orthorhombic La3Cu2Te7 (Ama2) | r2SCAN+rVV10 | per-atom electron population of the occupied La(5d) states 2.0 | per-atom electron population of the occupied La(4f) states 0.2 | occupied La 4f band centre relative to EF -1.55 eV | per-atom electron population of the occupied Cu(3d) states 9.8 | occupied Cu 3d band centre relative to EF -2.25 eV | per-atom electron population of the occupied Te(5s) states 1.7
monoclinic TiSeS (P2_1/m) | r2SCAN+rVV10 | per-atom electron population of the occupied Ti(3d) states 2.6 | occupied Ti 3d band centre relative to EF -3.23 eV | per-atom electron population of the occupied Se(4p) states 4.5 | occupied Se 4p band centre relative to EF -2.83 eV | per-atom electron population of the occupied S(3p) states 4.5 | occupied S 3p band centre relative to EF -3.37 eV
monoclinic IrBr3 (C2/m) | r2SCAN+rVV10 | per-atom electron population of the occupied Ir(5d) states 7.6 | VBM-referenced center of mass of the occupied Ir 5d partial DOS -2.42 eV | per-atom electron population of the occupied Br(4p) states 5.2 | VBM-referenced center of mass of the occupied Br 4p partial DOS -3.41 eV
melilite Sr2CoGe2O7 | r2SCAN+U | per-atom electron population of the occupied Co(3d) states 7.2 | VBM-referenced center of mass of the occupied Co 3d partial DOS -2.37 eV | per-atom electron population of the occupied Ge(4s) states 0.5 | VBM-referenced center of mass of the occupied Ge 4s partial DOS -7.78 eV | per-atom electron population of the occupied Ge(4p) states 1.0 | VBM-referenced center of mass of the occupied Ge 4p partial DOS -4.86 eV
CaLa5Mg6 (Cmmm) | r2SCAN | per-atom electron population of the occupied La(5d) states 2.8 | occupied La 5d band centre relative to EF -1.09 eV | per-atom electron population of the occupied La(4f) states 0.1 | occupied La 4f band centre relative to EF -0.59 eV
tetragonal NdAu2Ge2 (I4/mmm) | r2SCAN | per-atom electron population of the occupied Ge(4p) states 3.1 | occupied Ge 4p band centre relative to EF -3.97 eV
monoclinic PuVO3 (P2_1/c) | r2SCAN+U | per-atom electron population of the occupied O(2p) states 4.9 | VBM-referenced center of mass of the occupied O 2p partial DOS -4.63 eV
monoclinic HgPtBr5 (C2/c) | r2SCAN+rVV10 | per-atom electron population of the occupied Hg(5d) states 10 | occupied Hg 5d band centre relative to EF -6.70 eV | per-atom electron population of the occupied Pt(5d) states 8.5 | occupied Pt 5d band centre relative to EF -3.55 eV | per-atom electron population of the occupied Br(4p) states 5.3 | occupied Br 4p band centre relative to EF -2.99 eV
orthorhombic AcZrAsO2 (Cmcm) | r2SCAN | per-atom electron population of the occupied As(4s) states 1.5 | occupied As 4s band centre relative to EF -10.39 eV | per-atom electron population of the occupied As(4p) states 3.8 | occupied As 4p band centre relative to EF -2.21 eV | per-atom electron population of the occupied O(2p) states 4.7 | occupied O 2p band centre relative to EF -3.37 eV
trigonal Sc2Rh3Sn (P-3m1) | r2SCAN | per-atom electron population of the occupied Sc(3d) states 1.8 | occupied Sc 3d band centre relative to EF -2.85 eV | per-atom electron population of the occupied Rh(4d) states 8.5 | occupied Rh 4d band centre relative to EF -2.97 eV | per-atom electron population of the occupied Sn(5s) states 1.3 | occupied Sn 5s band centre relative to EF -8.82 eV
cubic Ba2AlNpS6 (Fm-3m) | r2SCAN | per-atom electron population of the occupied S(3p) states 4.8 | occupied S 3p band centre relative to EF -2.56 eV
cubic RhIrZnSn (F-43m) | r2SCAN | per-atom electron population of the occupied Sn(5s) states 1.3 | occupied Sn 5s band centre relative to EF -9.41 eV | per-atom electron population of the occupied Sn(5p) states 2.9 | occupied Sn 5p band centre relative to EF -5.15 eV
orthorhombic Zr5GeBi2 (Pbam) | r2SCAN | per-atom electron population of the occupied Bi(6s) states 1.5 | occupied Bi 6s band centre relative to EF -11.95 eV | per-atom electron population of the occupied Bi(6p) states 3.6 | occupied Bi 6p band centre relative to EF -3.67 eV
monoclinic Ac(NO3)2Br (C2/c) | r2SCAN | per-atom electron population of the occupied Br(4p) states 5.4 | VBM-referenced center of mass of the occupied Br 4p partial DOS -0.43 eV | per-atom electron population of the occupied O(2p) states 4.4 | VBM-referenced center of mass of the occupied O 2p partial DOS -3.73 eV
SbNS2Cl8 (P21/c) | r2SCAN+rVV10 | per-atom electron population of the occupied S(3p) states 3.0 | VBM-referenced center of mass of the occupied S 3p partial DOS -4.30 eV | per-atom electron population of the occupied Cl(3p) states 5.3 | VBM-referenced center of mass of the occupied Cl 3p partial DOS -1.79 eV
lucabindiite (KAs4O6Cl) | r2SCAN+rVV10 | per-atom electron population of the occupied O(2p) states 4.9 | VBM-referenced center of mass of the occupied O 2p partial DOS -3.66 eV | per-atom electron population of the occupied Cl(3p) states 5.7 | VBM-referenced center of mass of the occupied Cl 3p partial DOS -1.09 eV
orthorhombic NiRhGe (Pnma) | r2SCAN | per-atom electron population of the occupied Ge(4p) states 2.9 | occupied Ge 4p band centre relative to EF -4.49 eV
orthorhombic Ca2LaCu2Zn2Si4 (Immm) | r2SCAN | per-atom electron population of the occupied Zn(3d) states 10 | occupied Zn 3d band centre relative to EF -7.69 eV | per-atom electron population of the occupied Si(3p) states 3.7 | occupied Si 3p band centre relative to EF -2.63 eV
orthorhombic Fr2AgCoF6 (Immm) | r2SCAN+U | per-atom electron population of the occupied Ag(4d) states 9.9 | VBM-referenced center of mass of the occupied Ag 4d partial DOS -0.96 eV | per-atom electron population of the occupied Co(3d) states 6.6 | VBM-referenced center of mass of the occupied Co 3d partial DOS -5.25 eV | per-atom electron population of the occupied F(2p) states 5.7 | VBM-referenced center of mass of the occupied F 2p partial DOS -2.98 eV
tetragonal Np2Co2In (P4/mbm) | r2SCAN | per-atom electron population of the occupied In(5s) states 1.0 | occupied In 5s band centre relative to EF -5.77 eV | per-atom electron population of the occupied In(5p) states 1.9 | occupied In 5p band centre relative to EF -2.34 eV
Ti8TaNb6 (R-3) | r2SCAN | per-atom electron population of the occupied Ti(3d) states 2.9 | occupied Ti 3d band centre relative to EF -1.18 eV | per-atom electron population of the occupied Ta(5d) states 4.1 | occupied Ta 5d band centre relative to EF -1.71 eV | per-atom electron population of the occupied Nb(4d) states 4.4 | occupied Nb 4d band centre relative to EF -1.65 eV
ZrIn2 (I41/amd) | r2SCAN | per-atom electron population of the occupied Zr(4d) states 3.2 | occupied Zr 4d band centre relative to EF -1.97 eV | per-atom electron population of the occupied In(5s) states 1.0 | occupied In 5s band centre relative to EF -6.11 eV | per-atom electron population of the occupied In(5p) states 2.1 | occupied In 5p band centre relative to EF -3.42 eV
K2CrF6 (P63mc) | r2SCAN+U | per-atom electron population of the occupied K(3p) states 6.0 | VBM-referenced center of mass of the occupied K 3p partial DOS -10.60 eV | per-atom electron population of the occupied Cr(3d) states 3.7 | VBM-referenced center of mass of the occupied Cr 3d partial DOS -3.30 eV | per-atom electron population of the occupied F(2p) states 5.6 | VBM-referenced center of mass of the occupied F 2p partial DOS -2.91 eV
monoclinic C10H11BrO (P2_1) | r2SCAN+rVV10 | per-atom electron population of the occupied Br(4p) states 5.1 | VBM-referenced center of mass of the occupied Br 4p partial DOS -1.44 eV
Ca3SiN3F (C2/c) | r2SCAN | per-atom electron population of the occupied Si(3p) states 1.1 | VBM-referenced center of mass of the occupied Si 3p partial DOS -3.90 eV | per-atom electron population of the occupied N(2p) states 4.7 | VBM-referenced center of mass of the occupied N 2p partial DOS -1.88 eV | per-atom electron population of the occupied F(2p) states 5.8 | VBM-referenced center of mass of the occupied F 2p partial DOS -5.99 eV
Ba2GdNbO6 double perovskite (I4/m) | r2SCAN | per-atom electron population of the occupied Nb(4d) states 2.6 | VBM-referenced center of mass of the occupied Nb 4d partial DOS -3.23 eV | per-atom electron population of the occupied O(2p) states 5.0 | VBM-referenced center of mass of the occupied O 2p partial DOS -1.69 eV
orthorhombic Rb2CrCl5·H2O (Pnma) | r2SCAN+U | per-atom electron population of the occupied Rb(4p) states 6.0 | VBM-referenced center of mass of the occupied Rb 4p partial DOS -8.46 eV | per-atom electron population of the occupied Cr(3d) states 4.2 | VBM-referenced center of mass of the occupied Cr 3d partial DOS -1.64 eV | per-atom electron population of the occupied O(2p) states 5.0 | VBM-referenced center of mass of the occupied O 2p partial DOS -5.07 eV
RbLiCrO4 (P31c) | r2SCAN | per-atom electron population of the occupied Rb(4p) states 6.0 | VBM-referenced center of mass of the occupied Rb 4p partial DOS -8.26 eV | per-atom electron population of the occupied Cr(3d) states 3.9 | VBM-referenced center of mass of the occupied Cr 3d partial DOS -3.42 eV | per-atom electron population of the occupied O(2p) states 4.8 | VBM-referenced center of mass of the occupied O 2p partial DOS -1.80 eV
CrSiF6 (P-1) | r2SCAN+U | per-atom electron population of the occupied Cr(3d) states 4.2 | VBM-referenced center of mass of the occupied Cr 3d partial DOS -1.56 eV | per-atom electron population of the occupied Si(3p) states 0.6 | VBM-referenced center of mass of the occupied Si 3p partial DOS -8.75 eV | per-atom electron population of the occupied F(2p) states 5.6 | VBM-referenced center of mass of the occupied F 2p partial DOS -6.47 eV
hexagonal Sc10Si3Sb3 (P-62m) | r2SCAN | per-atom electron population of the occupied Sc(3d) states 1.9 | occupied Sc 3d band centre relative to EF -1.75 eV | per-atom electron population of the occupied Si(3p) states 3.4 | occupied Si 3p band centre relative to EF -2.46 eV | per-atom electron population of the occupied Sb(5s) states 1.5 | occupied Sb 5s band centre relative to EF -10.40 eV
rhombohedral Ti2SnS (R3m) | r2SCAN | per-atom electron population of the occupied S(3p) states 4.5 | occupied S 3p band centre relative to EF -6.29 eV
orthorhombic Zr3CoB7 (Cmcm) | r2SCAN | per-atom electron population of the occupied Zr(4d) states 3.0 | occupied Zr 4d band centre relative to EF -3.41 eV | per-atom electron population of the occupied Co(3d) states 7.7 | occupied Co 3d band centre relative to EF -2.62 eV | per-atom electron population of the occupied B(2p) states 2.5 | occupied B 2p band centre relative to EF -4.94 eV